Simulation summary

In2MgN2 (R-3m, #166), (10-14) face, In termination above N | r²SCAN | surface energy σ: 0.90 J/m2
PtBaF6 (R-3m, #166), (11-20) face, 2 F termination above BaPtF2 | r²SCAN | surface energy σ: 0.28 J/m2
WTa10 (C2/m, #12), (51-1) face, WTa10 termination above WTa10 | r²SCAN | surface energy σ: 2.65 J/m2
Pb3NiTb5 (P6_3/mcm, #193), (11-22) face, spin-restricted | r²SCAN | surface energy σ: 1.01 J/m2
Ga2BaSi2O8 (C2/c, #15), (11-1) face, O termination above GaSi, 2 O and 4 O | r²SCAN | surface energy σ: 0.87 J/m2
Sn5OsRu8ReTa3Lu2 (P1, #1), (021) face | r²SCAN | surface energy σ: 2.26 J/m2
PdYGeSi (Cmcm, #63), (111) face | r2SCAN+rVV10 (remark: perhaps lowered by a distortion) | surface energy σ: 1.29 J/m2
ZnRu2Y3 (P4/mmm, #123), (110) face, film 4.8 angstroms in thickness | HSE06 (remark: doubtful: it includes the strain energy of another functional's geometry) | surface energy σ: 1.37 J/m2